First-principles data

We ran r²SCAN+rVV10 on the (0001) Bi2 Se4 Sn1 surface [R-3m] and found that its surface χ (semilocal DFT) is 5.02 eV and its depth of the valence band maximum below the vacuum level in semilocal DFT is 5.60 eV.